Calculated properties

Formula; Space group; Method; Volume in a learned potential, at its own relaxed structure [Å³ per atom]; Formation energy in a learned potential, at its own relaxed structures [eV per atom]; Energy above rivals in a learned potential, at its own relaxed structures [meV per atom]
Pt2GaSe5F; P-1; the learned potential PET-MAD, at its own relaxed structure and not DFT's; 23.71; -0.780; 92